First-principles data

r2SCAN+U gives LiCr$_3$TeO$_8$ (space group #160) a conventional cell volume (hexagonal axes) of 444.6 Å³, a number of formula units Z of 3 and a volume per atom of 11.40 Å³.

DFT (PBE) predicts that In (indium metal) (space group #229) has a cell volume V of 55.79 Å³, a number of atoms in the cell of 2 and a volume per atom of 27.90 Å³.

PBE+D3(BJ)+U gives CdZnSSe (space group #156) a unit cell volume of 94.06 Å³, a number of formula units Z of 1 and a volume per atom of 23.51 Å³.

hybrid DFT (HSE06) predicts that Ag$_4$OSe (space group #99) has a volume of the conventional unit cell of 141.2 Å³ and a number of formula units Z of 1.

DFT (r2SCAN) gives BaTi$_3$Ga$_5$ (space group #11) a unit cell volume (Z = 8) of 1444 Å³ and a volume per atom of 20.05 Å³.

optB88-vdW gives Rb4NaH5 (space group R-3m) a cell volume (hexagonal axes, 30 atoms) of 670.5 Å³ and a volume per atom of 22.35 Å³.

optB88-vdW gives MoSi$_2$C$_3$ (space group #156) a unit-cell volume of 68.02 Å³ and a number of formula units Z of 1.

DFT (r2SCAN) predicts that MnFeNi$_4$Ga$_2$ (space group #123) has a volume of the conventional unit cell of 94.53 Å³ and a number of atoms in the cell of 8.

hybrid DFT (HSE06) gives GaAl$_7$Sb$_2$As$_6$ (space group #25) a conventional cell volume of 391.0 Å³, a number of formula units Z of 1 and a volume per atom of 24.44 Å³.

DFT (r2SCAN) gives SnO2 (space group P3221) a unit-cell volume of 150.6 Å³ and a number of formula units Z of 3.

DFT (r2SCAN) gives Mn4Ni3Cu8Au (space group Amm2) a unit cell volume of 393.9 Å³ and a number of atoms in the cell of 32.

DFT (r2SCAN) gives Cd$_6$SeS$_3$Te$_2$ (space group #5) a unit-cell volume (Z = 2) of 695.8 Å³.

DFT (PBEsol) predicts that MgB$_2$C$_2$ (space group #58) has a unit cell volume of 91.48 Å³ and a number of formula units Z of 2.

HSEsol predicts that InBi (indium monobismuthide) (space group #225) has a unit cell volume of 235.2 Å³ and a number of formula units Z of 4.

PET-OMat-S+D3(BJ) (machine-learned potential) gives LuNiP (space group #216) a unit-cell volume (Z = 4) of 192.6 Å³ and a volume per atom of 16.05 Å³.

DFT (LDA) predicts that InAlP$_2$ (space group #115) has a unit cell volume of 89.10 Å³, a number of formula units Z of 1 and a volume per atom of 22.28 Å³.

DFT (r2SCAN) gives Ti$_3$V$_2$Sn$_3$ (space group #193) a cell volume (Z = 2) of 291.7 Å³.

r2SCAN+rVV10 predicts that K$_4$AuIn$_{12}$Bi$_{10}$ (space group #217) has a unit cell volume of 1912 Å³, a number of formula units Z of 2 and a volume per atom of 35.41 Å³.

hybrid DFT (HSE06) predicts that Li7N2Cl (space group R-3m) has a unit cell volume (hexagonal axes, Z = 3) of 351.6 Å³.

r2SCAN+rVV10 predicts that CdZn$_3$Te$_4$ (space group #215) has a conventional cell volume of 237.4 Å³ and a number of formula units Z of 1.

DFT (r2SCAN) predicts that PdTl2 (space group I4/mcm) has a unit cell volume of 271.4 Å³ and a number of atoms in the cell of 12.

DFT (PBEsol) predicts that Mn4CoRh7Al4 (space group P-43m) has a volume of the conventional unit cell of 207.9 Å³ and a number of atoms in the cell of 16.

DFT (r2SCAN) predicts that hexagonal zinc monoselenide has a cell volume (Z = 2) of 91.04 Å³ and a volume per atom of 22.76 Å³.

optB86b-vdW gives rock-salt titanium(IV) carbide a unit-cell volume of 80.57 Å³ and a number of atoms in the cell of 8.

DFT (r2SCAN) gives TaWB3 (space group Cmcm) a cell volume V (20 atoms) of 192.2 Å³.

DFT (r2SCAN) gives Cs$_3$Rb$_3$Au$_2$Br$_4$ (space group #12) a volume of the conventional unit cell of 1085 Å³ and a number of atoms in the cell of 24.

DFT (r2SCAN) gives YMg$_4$Pd$_5$ (space group #123) a volume of the conventional unit cell (Z = 1) of 168.7 Å³.

SevenNet-l3i5 (machine-learned potential) gives MgZnPbSnSe$_4$ (space group #10) a cell volume (Z = 1) of 195.3 Å³ and a volume per atom of 24.41 Å³.

DFT (r2SCAN) predicts that Mn$_2$PtAl (space group #31) has a cell volume (Z = 2) of 114.8 Å³.

PET-MAD-S 1.6 (machine-learned potential) gives Na$_2$CoAlO$_4$ (space group #12) a volume of the conventional unit cell of 148.9 Å³, a number of formula units Z of 2 and a volume per atom of 9.303 Å³.

DFT (r2SCAN) predicts that SrLaFe (space group #63) (remark: doubtful) has a cell volume of 426.5 Å³ and a number of atoms in the cell of 12.

DFT (r2SCAN) predicts that Ba2MgUO6 (space group Fm-3m) has a unit cell volume (40 atoms) of 590.8 Å³.